Calculated properties

r²SCAN+rVV10 run on LiMgSb in No. 216, (211) surface finished: surface energy γ = 0.8 J m-2
r²SCAN+rVV10 run on YHfPt2 in No. 59, (001) surface finished: surface energy γ = 1.3 J m-2
GGA-PBE run on CoAgAl2 in No. 123, (110) surface, 8.2 Å slab finished: surface energy γ = 1.4 J m-2
GGA-PBEsol run on tetrataenite (FeNi), (110) surface, 5.2 Å slab finished: surface energy γ = 2.8 J m-2